First-principles data

Crystal, Space group, Case, Functional, Result
Ga3TiV2, Cmmm, +2.4% [010] uniaxial strain, hybrid DFT (HSE06), computed band gap 0.0 eV
CuPd6Zn, P4/mmm, -, DFT (r2SCAN), permittivity at 633 nm (ε1) -12; permittivity at 633 nm (ε2) 18